Simulation summary

r2SCANh run on A15 IrCr3 finished: unit cell volume (8 atoms) = 111.3 Å³, volume per atom = 13.91 Å³
r2SCAN+rVV10 run on ScCu2Te3 (No. 12) finished: unit cell volume (Z = 4) = 590.6 Å³
PBEsol run on Co4Y3As4 (No. 71) finished: unit cell volume (Z = 2) = 359.0 Å³
PBEsol run on Zn2Sn2AsBiSb2 (C2) finished: unit cell volume (16 atoms) = 481.4 Å³
r2SCAN+rVV10 run on YKS2 (No. 166) finished: unit cell volume (hexagonal axes, 12 atoms) = 305.9 Å³
r2SCAN run on Zn2FeCr (No. 99) finished: unit cell volume = 53.48 Å³, number of atoms in the cell = 4, volume per atom = 13.37 Å³
HSE06+D3 run on ordered In0.5Ga0.5Te (No. 160) finished: unit cell volume (hexagonal axes, 12 atoms) = 373.7 Å³
PBEsol run on ordered Mg0.25Zn0.75Te (No. 215) finished: unit cell volume (8 atoms) = 234.4 Å³, volume per atom = 29.30 Å³
r2SCAN run on WHfC2 (P-6m2) finished: unit cell volume = 52.64 Å³, number of atoms in the cell = 4
PBEsol run on WSc2N4 (No. 70) finished: unit cell volume = 710.3 Å³, number of formula units Z = 8, volume per atom = 12.68 Å³
HSEsol run on cesium strontium bromide (No. 74) finished: unit cell volume = 799.6 Å³, number of atoms in the cell = 20
r2SCAN+U run on trititanium pentoxide (No. 12) finished: unit cell volume = 359.7 Å³, number of atoms in the cell = 32
LDA run on Ti (Im-3m) finished: unit cell volume = 32.02 Å³, number of atoms in the cell = 2, volume per atom = 16.01 Å³
r2SCAN+rVV10 run on TlCa4NaN2 (No. 187) finished: unit cell volume (Z = 1) = 198.3 Å³
GFN1-xTB (tight binding) run on CuAu-ordered GaAlAs2 (P-4m2) finished: unit cell volume = 91.20 Å³, number of formula units Z = 1
r2SCAN run on In3AsSe6 (No. 8) finished: unit cell volume = 556.4 Å³, number of atoms in the cell = 20
r2SCAN run on Ag2HN (No. 160) finished: unit cell volume (hexagonal axes, Z = 3) = 159.1 Å³, volume per atom = 13.26 Å³
HSE06 run on Ti4PbCaBa2O12 (No. 42) finished: unit cell volume = 996.4 Å³, number of atoms in the cell = 80, volume per atom = 12.46 Å³
LDA run on Ga2PI (No. 156) finished: unit cell volume (16 atoms) = 458.2 Å³
r2SCANh run on SnMgAs2 (No. 115) finished: unit cell volume = 109.2 Å³, number of formula units Z = 1
r2SCAN run on In6N3P2As (No. 25) finished: unit cell volume (12 atoms) = 204.8 Å³
r2SCAN+rVV10 run on ordered PdSI0.5Br1.5 (No. 6) finished: unit cell volume = 190.2 Å³, number of atoms in the cell = 8
r2SCAN run on Cu3V (No. 59) finished: unit cell volume (8 atoms) = 95.19 Å³
r2SCAN run on zirconium oxysulfide (No. 189) finished: unit cell volume (9 atoms) = 122.5 Å³, volume per atom = 13.61 Å³
LDA run on Sc2FeAg (P4/mmm) finished: unit cell volume (4 atoms) = 64.76 Å³
LDA run on lithium tetrabromoaluminate (No. 65) finished: unit cell volume = 281.4 Å³, number of atoms in the cell = 12
SevenNet-l3i5 (machine-learned potential) run on Pd2RbCs3Te4 (No. 5) finished: unit cell volume = 782.9 Å³, number of formula units Z = 2
r2SCAN+rVV10 run on C18H10F4 (P-1) finished: unit cell volume (Z = 1) = 310.4 Å³
TM run on MgCu2SiO4 (No. 12) finished: unit cell volume = 162.0 Å³, number of atoms in the cell = 16
MACE-MPA-0 (machine-learned potential) run on Al3Co2Ta (No. 123) finished: unit cell volume (Z = 1) = 79.37 Å³, volume per atom = 13.23 Å³
SG4 run on Li2Te (P4/nmm) finished: unit cell volume (6 atoms) = 123.3 Å³
r2SCAN run on N3O15Zr4P2F11 (No. 1) finished: unit cell volume (Z = 1) = 681.8 Å³, volume per atom = 19.48 Å³